First-principles data

Crystal	Symmetry	Functional	Result
ZrSi2	Cmcm	PBE+D3	volume of the unit cell (Z = 4) 194.0 Å³
AlPdNiSrSi	Pma2	PBEsol	cell volume V (Z = 4) 352.9 Å³
Th3Am2O9	I-4m2	r2SCAN	unit cell volume 430.9 Å³; number of formula units Z 2
TaZrHf$_3$S$_6$Se$_4$	Cm	r²SCAN+D3(BJ)	unit cell volume (Z = 2) 686.3 Å³
FeTaTe4	P-6m2	rev-vdW-DF2	unit cell volume (6 atoms) 150.8 Å³
Ga$_3$O	P6$_3$22	MACE-MPA-0 (machine-learned potential)	conventional cell volume (Z = 2) 135.0 Å³
Zn$_8$Rh$_4$Sr	I4/mmm	r2SCAN	conventional cell volume (Z = 2) 409.5 Å³
BiYNa$_2$O$_4$	P2/m	PBEsol	conventional cell volume (Z = 1) 114.5 Å³
Bi$_3$Cd$_4$Cs	P4/mmm	MACE-MPA-0 (machine-learned potential)	volume of the conventional unit cell (8 atoms) 281.6 Å³
GaAl$_2$Zn$_3$Ir$_6$	Immm	HSE06	unit cell volume 323.3 Å³; number of formula units Z 2
Cu$_2$Co	Fm$\bar{3}$m	MEAM (force field)	volume of the conventional unit cell 167.8 Å³; number of atoms in the cell 12
NbW5CN5	Pm	HSE06	unit cell volume (Z = 1) 122.1 Å³; volume per atom 10.17 Å³
MnTm$_2$C$_4$	Ibam	PBE	volume of the conventional unit cell (Z = 4) 351.4 Å³
Zn$_2$O$_4$Te	P2$_1$3	HSE06	volume of the conventional unit cell 772.2 Å³; number of formula units Z 8; volume per atom 13.79 Å³
BiKSe$_2$	R$\bar{3}$m	PBE	volume of the unit cell (hexagonal axes, Z = 3) 376.4 Å³
Mn$_5$CrTi$_6$	Cmmm	PBEsol	volume of the conventional unit cell (Z = 2) 309.0 Å³